formula & space group & theory & volume of the unit cell [Å³] & number of formula units Z & volume per atom [Å³] \\
\hline
ZnAgTi$_4$ & P4/mmm, No. 123 & HSE03 & 99.99 & 1 & 16.66 \\